Calculated properties

Dy2Fe2Si2C (C2/m, #12)
functional: DFT (r2SCAN)
iron electric field gradient (V_zz): -2.79 ×10²¹ V/m²
η of the EFG at Fe: 0.53
silicon electric field gradient (V_zz): 3.83 ×10²¹ V/m²
η of the EFG at Si: 0.69
carbon electric field gradient (V_zz): -2.82 ×10²¹ V/m²
η of the EFG at C: 0.45

Cu2InAlSeS3 (P1, #1), (1 0 0) surface
functional: DFT (r2SCAN)
γ_surf: 0.50 J/m2

Ir7Al (Fm-3m)
functional: DFT (r2SCAN)
stiffness coefficient c11: 552 GPa
stiffness coefficient c12: 240 GPa
stiffness coefficient c44: 242 GPa

TaO(PO4) (Cc)
functional: DFT (r2SCAN)
refractive index for light polarized along the b axis: 1.804
refractive index for light polarized at θ = 61° from z and φ = 180° from x: 1.855
refractive index for light polarized at θ = 29° from z and φ = 0° from x: 2.085

Tm5ZrMnCo9Si2 (P63mc, #186)
functional: PBEsol+DMFT at 600 K with a fixed double counting, paramagnetic
remark: 4f levels left out; 4f moments left out
DMFT bandgap E_g in the PM phase: 0.0 eV
instantaneous local moment from dynamical mean-field theory: 3.07 μ_B
long-time μ_loc (DMFT): 2.59 μ_B

ordered ScGa2.5Al0.5 (Pbam, #55)
functional: DFT (r2SCAN)
L*: 87
a*: -3
yellowness (b*): -1
chroma in the CIE L*a*b* colour space: 3

Ag5Al3 (Amm2, #38)
functional: DFT (r2SCAN)
intermediate-to-maximum principal plasma frequency ratio: 0.94
α_sol (flat surface): 28 %
visible light transmission (VLT) at 10 nm film thickness: 19 %
plasmonic quality factor −ε_1/ε_2 at 633 nm: 0.11
reflectivity R(λ = 633 nm): 56 %
difference in %R between polarizations (λ = 633 nm): 9 points

KIn3Cl6 (P21/c, #14)
functional: r2SCAN+rVV10
potassium electric field gradient (V_zz): 1.32 ×10²¹ V/m²
η of the EFG at K: 0.59
modulus of the potassium nuclear quadrupole coupling e²Qq/h: 1.92 MHz
highest pure quadrupole resonance frequency of potassium: 1.01 MHz